TlEuI3 (Cmcm) was studied in r2SCAN+rVV10, where its magnetic polarization J equals 0.40 T.